Task: estimate the PBEsol result for Zr2AlIn (space group I4/mmm) (on the lattice of Zr2ZnIn).
Answer: ρλ perpendicular to the c-axis 9.503 10⁻¹⁶ Ω m² and c-axis resistivity–mean free path product 22.13 10⁻¹⁶ Ω m²

Q: What does r²SCAN give for Cu3Ag (space group I4/mmm) (on the lattice of Cu3In)?
A: The ρλ perpendicular to the c-axis is 7.493 10⁻¹⁶ Ω m² and the c-axis resistivity–mean free path product is 7.524 10⁻¹⁶ Ω m².

Q: What does r²SCAN give for barium gold antimonide (Ba2AuSb) (space group #123) (in the Sr2AuSb lattice)?
A: The ρλ perpendicular to the c-axis is 62.72 10⁻¹⁶ Ω m² and the c-axis resistivity–mean free path product is 19.86 10⁻¹⁶ Ω m².